Simulation summary

Sr₀.₂₅Ca₀.₇₅Ta₂O₆ (No. 62), random alloy by HSE -> computed energy gap including spin-orbit interaction 5.05 eV, computed bandgap bowing coefficient b -0.02 eV
TiWIr₆ (No. 187) by r²SCAN -> computed energy gap including spin-orbit interaction 0.00 eV
Hf3Ni2Rh (Cmmm) by r²SCAN -> computed energy gap including spin-orbit interaction 0.00 eV
YHfPt6 (P4/mmm) by r²SCAN -> computed energy gap including spin-orbit interaction 0.00 eV
ThPtAl (No. 189) by r²SCAN -> computed energy gap including spin-orbit interaction 0.00 eV
Ca₂TiPt₃Ge₄ (No. 115) by r²SCAN -> computed energy gap including spin-orbit interaction 0.00 eV
EuCu₂Sn₂ (No. 12) by r²SCAN -> computed energy gap including spin-orbit interaction 0.00 eV
RaSrCu₃AmO₇ (No. 25) by r2SCAN+U -> computed energy gap including spin-orbit interaction 0.00 eV
MgSnN (No. 12) by HSE -> computed energy gap including spin-orbit interaction 0.00 eV
SrLa5Bi6 (C2/m) by r2SCAN+rVV10 -> computed energy gap including spin-orbit interaction 0.00 eV
CdZn7O8 (P3m1) by HSE -> computed energy gap including spin-orbit interaction 2.21 eV
Al₃.₇₃₃Y₀.₂₆₇C₃ (No. 166), random alloy by HSE (remark: The semilocal gap was 0.06 eV narrower at other k-points than at the end members' valleys, so the gap is too wide by about that) -> computed energy gap including spin-orbit interaction 1.83 eV
Pu₃F₈ (No. 221) by r2SCAN+U -> computed energy gap including spin-orbit interaction 0.00 eV
HfTi₃Ta (No. 2) by r²SCAN -> computed energy gap including spin-orbit interaction 0.00 eV
NaLa₅Mg₄W₄O₂₄ (No. 8) by HSE -> computed energy gap including spin-orbit interaction 4.58 eV, crystal density 6.67 g/cc, decomposition energy (negative if stable) 14 meV per atom
Ta₂NbIr (No. 225) by r²SCAN -> computed energy gap including spin-orbit interaction 0.00 eV
Fe₂PdPt₃ (No. 70) by r²SCAN -> computed energy gap including spin-orbit interaction 0.00 eV
NbNiTe₅ (No. 63) by HSE -> computed energy gap including spin-orbit interaction 0.00 eV
Nb₂WMn (No. 123) by r²SCAN -> computed energy gap including spin-orbit interaction 0.00 eV
ZrMnRhIr (F-43m) by r²SCAN -> computed energy gap including spin-orbit interaction 0.00 eV
Mg₇Cd₈SnSe₈S₈ (No. 8) by HSEsol -> computed energy gap including spin-orbit interaction 1.97 eV, crystal density 4.21 g/cc, decomposition energy (negative if stable) 80 meV per atom
Sr7SnTa32O88 (P312) by HSE -> computed energy gap including spin-orbit interaction 3.46 eV
HfZn₂Ge (No. 123) by r²SCAN -> computed energy gap including spin-orbit interaction 0.00 eV
Ti₂TaAl₅ (No. 139) by r²SCAN -> computed energy gap including spin-orbit interaction 0.00 eV
VMoPt₆ (No. 12) by r²SCAN -> computed energy gap including spin-orbit interaction 0.00 eV
Y₅PTe₅ (No. 12) by HSE -> computed energy gap including spin-orbit interaction 0.00 eV
SrPdPt2Ga2 (P-3m1) by r²SCAN -> computed energy gap including spin-orbit interaction 0.00 eV